Au2Ti (No. 139), pair: Au Ti by a learned potential → cost of the cheapest exchange of two atoms by a learned potential, in cells that it relaxed and DFT didn't 1.99 eV, height of the lowest other order in the smallest cells, or in any if it lies clearly below the crystal, by a learned potential, in cells that it relaxed and DFT didn't 135 meV per atom